Calculated properties

We ran r2SCAN on CeCd [P4/mmm] and found that its cohesive energy is 2.78 eV/atom and its density is 7.16 g/cm³.

When Ti$_{5}$AuZn$_{4}$ [Pmmm] is calculated with r2SCAN, the cohesive energy is 3.57 eV/atom, the density is 7.39 g/cm³ and the formation energy with spin-orbit coupling is -0.303 eV/atom.

When Fe$_{3}$CoPd$_{12}$ [P4/mmm] is calculated with r2SCAN, the cohesive energy is 4.36 eV/atom and the density is 10.87 g/cm³.

We ran r2SCAN+rVV10 on SeI2Cl [P1] and found that its cohesive energy is 1.84 eV/atom, its density is 3.93 g/cm³ and its formation energy with spin-orbit coupling is -0.115 eV/atom.

We ran r2SCAN on Na3Th2NpN6 [C2/m] and found that its cohesive energy is 5.14 eV/atom, its density is 7.41 g/cm³ and its formation energy with spin-orbit coupling is -1.149 eV/atom.

When Cu2SnSe2S [Cc] is calculated with r2SCAN, the cohesive energy is 3.53 eV/atom and the states at Fermi level is 0.014 per eV per atom.

When Ba3Sr13 [Amm2] is calculated with r2SCAN, the cohesive energy is 1.83 eV/atom and the density is 2.81 g/cm³.

When Na$_{2}$UTiSe$_{4}$ [P2/m] is calculated with r2SCAN, the cohesive energy is 4.29 eV/atom, the density is 5.56 g/cm³ and the formation energy with spin-orbit coupling is -1.489 eV/atom.

We ran r2SCAN on CeHTe [P63/mmc] and found that its cohesive energy is 4.23 eV/atom, its density is 6.69 g/cm³ and its formation energy with spin-orbit coupling is -1.368 eV/atom.

When strontium peroxide (SrO$_{2}$) [Cmcm] is calculated with AFQMC, the cohesive energy is 4.433 eV/atom.

When Li$_{4}$Sc$_{3}$NpTe$_{8}$ [R-3m] is calculated with r2SCAN+rVV10, the cohesive energy is 4.10 eV/atom, the density is 5.50 g/cm³ and the formation energy with spin-orbit coupling is -1.323 eV/atom.

When VCrAl [I4mm] is calculated with r2SCAN, the cohesive energy is 4.13 eV/atom and the density is 5.14 g/cm³.

When CoPd3Cu2 [P4/mmm] is calculated with r2SCAN, the cohesive energy is 4.19 eV/atom and the density is 10.54 g/cm³.

We ran r2SCAN+rVV10 on GaTa$_{4}$Te$_{4}$Se$_{4}$ [F-43m] and found that its cohesive energy is 5.09 eV/atom and its formation energy with spin-orbit coupling is -0.681 eV/atom.

We ran r2SCAN on Ca$_{5}$Cu [P4/mmm] and found that its cohesive energy is 2.37 eV/atom and its density is 2.06 g/cm³.

In experiments on TlCl (Pm-3m), the cohesive energy is 121.7 kcal/mol, or 2.639 eV per atom. When thallium chloride (TlCl) [Cmcm] is calculated with AFQMC, the cohesive energy is 3.025 eV/atom.

We ran r2SCAN on Cs$_{3}$AuF$_{7}$ [P4/mbm] and found that its cohesive energy is 3.27 eV/atom, its density is 5.26 g/cm³ and its formation energy with spin-orbit coupling is -2.231 eV/atom.